DFT results

formula  space group  system  method  remark  result  experiment
Rb2ZnH4 (rubidium zinc hydride)  Pnma  Al_Zn  HSE06  -  transition level above valence band (+1/0) 4.08 eV; transition level below conduction band (+1/0) 1.11 eV; transition level above valence band (0/-1) 4.32 eV; transition level below conduction band (0/-1) 0.87 eV  -
diamond cubic Si  Fd-3m  Mo_Si  r2SCAN with HSE06 band edges  further charges may be stable  transition level above valence band (0/-1) 1.12 eV; transition level below conduction band (0/-1) 0.02 eV  Si (Fd-3m): defect level above the valence band 0.3 eV (for Mo, acceptor)
half-Heusler DyPtSb  -  C_Sb  HSE06  4f levels left out  transition level above valence band (0/-1) 0.01 eV; transition level below conduction band (0/-1) 0.76 eV  -
CdSnSbP  Cc  C on Sb's site  HSE06  -  transition level above valence band (0/-1) 0.02 eV; transition level below conduction band (0/-1) 0.57 eV  -
Cu2WO4 (copper tungsten oxide)  P-1  Ta_W, site 2i at 0.49 0.07 0.82  HSE06  further charges may be stable  transition level above valence band (0/-1) 0.69 eV; transition level below conduction band (0/-1) 1.65 eV  -
AgCuHgSiSe4  I-4  V_Ag  DD-RSH-CAM  -  transition level above valence band (0/-1) 0.04 eV; transition level below conduction band (0/-1) 1.09 eV  -
CaMgB14 (calcium magnesium boride)  Imma  Al_B, site 16j at 0.16 0.06 0.84  r2SCAN with HSE06 band edges  -  transition level above valence band (+1/0) 0.47 eV; transition level below conduction band (+1/0) 1.30 eV  -
c-BN  -  C_N-V_B pair  PBE0  C_N–v_B(+1) can rearrange into a lower defect; C_N–v_B can rearrange into a lower defect  transition level above valence band (+1/0) 0.51 eV  -
ordered Cd0.75Zn0.25S  P-43m  V_Zn  HSE06  further charges may be stable  transition level above valence band (+4/+2) 0.19 eV; transition level below conduction band (+4/+2) 2.15 eV; transition level above valence band (+2/0) 0.86 eV; transition level below conduction band (+2/0) 1.47 eV; transition level above valence band (0/-2) 1.03 eV; transition level below conduction band (0/-2) 1.30 eV  -
C32H22F10N2O6  P-1  F vacancy, site 2i at 0.4 0.01 0.69  HSE06  -  transition level above valence band (+1/0) 0.88 eV; transition level below conduction band (+1/0) 2.66 eV; transition level above valence band (0/-1) 2.18 eV; transition level below conduction band (0/-1) 1.36 eV  -
β-Si3N4  P6_3/m  B_Si-Hf_Si pair  r2SCAN  some electrons of B_Si–Hf_Si(-2) may be the host's own  transition level above valence band (-1/-2) 4.51 eV  -
non-crystalline O-In (40 at.% In, balance O)  -  C_O, mean over sites  r2SCAN  the same calculation in HSE06 failed its lab check; a learned potential made the glass; only 3 of 6 sites gave a value  transition level above valence band (0/-1) 2.31 eV; transition level above valence band (0/-2) 2.10 eV  -